Calculations on Pb<sub>4</sub>S<sub>3</sub> (C2/m) with DFT (PBEsol) yield a volume of the unit cell of 368.2 Å³ and a number of formula units Z of 2. Calculations on cobalt dioxide (Fd-3m) with r2SCAN+U yield a unit cell volume of 492.0 Å³, a number of atoms in the cell of 48 and a volume per atom of 10.25 Å³. Calculations on Ti<sub>3</sub>TaN (Pm-3m) with DFT (r2SCAN) yield a unit cell volume (Z = 1) of 72.20 Å³ and a volume per atom of 14.44 Å³. With DFT (r2SCAN), we obtain for CaLa<sub>3</sub>As<sub>3</sub> (R3c) a unit cell volume (hexagonal axes) of 1165 Å³, a number of formula units Z of 6 and a volume per atom of 27.74 Å³. Calculations on bismuth telluride (R-3m) with rev-vdW-DF2 yield a conventional cell volume (hexagonal axes) of 521.1 Å³ and a number of atoms in the cell of 15. Calculations on V3Mo2Cr (Cmmm) with DFT (r2SCAN) yield a unit cell volume (Z = 4) of 331.7 Å³. With DFT (r2SCAN), we obtain for VAg4 (Fmmm) a cell volume of 328.1 Å³, a number of formula units Z of 4 and a volume per atom of 16.40 Å³. Calculations on Heusler Ni<sub>2</sub>VSn with PBE0 yield a unit cell volume of 220.5 Å³, a number of atoms in the cell of 16 and a volume per atom of 13.78 Å³. Calculations on RbRuF6 (R-3) with r2SCAN+rVV10 yield a volume of the conventional unit cell (hexagonal axes) of 357.6 Å³ and a number of formula units Z of 3. Calculations on cesium strontium bromide (Pnma) with PET-OMat-S (machine-learned potential) yield a unit cell volume of 826.2 Å³ and a number of atoms in the cell of 20. Calculations on RbZnAs (P4/nmm) with PET-MAD-S 1.6 (machine-learned potential) yield a volume of the unit cell of 158.6 Å³ and a number of atoms in the cell of 6. Calculations on ordered Si<sub>0.25</sub>Ge<sub>0.75</sub>C (P-43m) with AM05 yield a cell volume V of 91.87 Å³, a number of atoms in the cell of 8 and a volume per atom of 11.48 Å³. With DFT (PBEsol), we obtain for BaSr<sub>2</sub>Ag<sub>6</sub> (P6/mmm) a volume of the conventional unit cell (Z = 1) of 237.9 Å³. With DFT (r2SCAN), we obtain for La<sub>7</sub>Pt<sub>2</sub>In<sub>2</sub> (Imm2) a unit cell volume (22 atoms) of 712.1 Å³ and a volume per atom of 32.37 Å³. With DFT (PBEsol), we obtain for lead hafnate (R3m) a conventional cell volume (hexagonal axes, Z = 3) of 213.5 Å³. Calculations on AlB<sub>3</sub>N<sub>4</sub> (Imm2) with GFN1-xTB (tight binding) (remark: doubtful: it relaxed to a cell whose proportions differ from the given one's by over 8%) yield a cell volume of 184.8 Å³ and a number of atoms in the cell of 16. Calculations on copper(I) chloride (Fm-3m) with DFT (PBEsol) yield a unit cell volume of 126.2 Å³, a number of formula units Z of 4 and a volume per atom of 15.77 Å³. With RPBE, we obtain for Au4InSb (F-43m) a cell volume (24 atoms) of 526.8 Å³. With N12, we obtain for PbCd4S5 (I4/mmm) a unit cell volume of 422.3 Å³, a number of formula units Z of 2 and a volume per atom of 21.12 Å³. Calculations on Li<sub>3</sub>B<sub>4</sub>C<sub>4</sub> (P-6m2) with r2SCAN+rVV10 yield a volume of the unit cell (Z = 1) of 90.20 Å³ and a volume per atom of 8.200 Å³. With rSCAN, we obtain for K<sub>2</sub>TeCl<sub>4</sub> (I4/mmm) a cell volume V (14 atoms) of 430.0 Å³ and a volume per atom of 30.72 Å³. Calculations on HgReO3 (P-1) with r2SCAN+rVV10 yield a volume of the conventional unit cell of 634.0 Å³, a number of atoms in the cell of 40 and a volume per atom of 15.85 Å³. Calculations on Mn<sub>2</sub>Pt<sub>5</sub>Ga (Pbam) with DFT (r2SCAN) yield a unit-cell volume (16 atoms) of 237.6 Å³. With r2SCAN+rVV10, we obtain for Cs<sub>2</sub>Cu<sub>4</sub>Te<sub>3</sub>S<sub>12</sub> (R3) a volume of the conventional unit cell (hexagonal axes, Z = 3) of 1831 Å³.